DFT-PBE run on orthorhombic Ga3PdVEr (Cmcm) finished: unit cell volume = 425.3 Å³, number of atoms in the cell = 24, volume per atom = 17.72 Å³
SevenNet-0 (machine-learned potential) run on WZ GaAs finished: unit cell volume = 95.22 Å³, number of formula units Z = 2, volume per atom = 23.81 Å³
DFT-PBEsol run on monoclinic ZnCu2GeSeS2Te (Cm) finished: unit cell volume = 334.3 Å³, number of atoms in the cell = 16
DFT (LDA) run on cubic Nb3Se (Pm-3n) finished: unit cell volume = 129.8 Å³, number of atoms in the cell = 8
PET-OMAD-S (machine-learned potential) run on TiPdSi2 (Pmn21) finished: unit cell volume (Z = 2) = 112.6 Å³
DFT-r2SCAN run on La3Co2Ga3 (C2/m) finished: unit cell volume (Z = 2) = 349.8 Å³
DFT-PBE run on white tin (Sn) finished: unit cell volume (4 atoms) = 113.6 Å³
DFT-r2SCAN run on orthorhombic CdZn3Se4 (Amm2) finished: unit cell volume (16 atoms) = 406.9 Å³, volume per atom = 25.43 Å³
r²SCAN0 run on Pd8Pt7TaF48 (P-1) finished: unit cell volume = 855.0 Å³, number of formula units Z = 1
DFT-PBEsol run on L10 PtNi (P4/mmm) finished: unit cell volume (2 atoms) = 25.69 Å³
PET-OMat-S (machine-learned potential) run on tetragonal AlScN2 (P4/mmm) finished: unit cell volume = 40.83 Å³, number of formula units Z = 1
DFT-HSE06 run on orthorhombic Ga2CaS2Se2 (Cccm) finished: unit cell volume (Z = 4) = 670.4 Å³
r²SCAN+rVV10 run on GeSb2S7 (P-1) finished: unit cell volume (20 atoms) = 513.6 Å³
r²SCANh run on beta-AlLi (Fd-3m) finished: unit cell volume = 253.9 Å³, number of formula units Z = 8, volume per atom = 15.87 Å³
r²SCAN+rVV10 run on monoclinic Ni4HfAs4 (Pm) finished: unit cell volume = 268.0 Å³, number of formula units Z = 2
DFT-r2SCAN run on hexagonal OsErSi (P-62m) finished: unit cell volume (Z = 3) = 153.0 Å³, volume per atom = 17.00 Å³